Simulation summary

At the DFT-LDA level, tetragonal BaCu2BP [I4mm, #107] shows a volume of the conventional unit cell (Z = 2) of 167.3 Å³. At the BEEF-vdW level, cubic Au2CoSn [F-43m, #216] shows a unit cell volume of 287.7 Å³ and a number of formula units Z of 4. At the r²SCAN+D3(BJ) level, NbSnS4 [C2/m] shows a unit-cell volume of 261.4 Å³ and a number of formula units Z of 2. According to r²SCAN, trigonal GaGeP [P3m1, #156] has a volume of the conventional unit cell of 126.8 Å³, a number of atoms in the cell of 6 and a volume per atom of 21.13 Å³.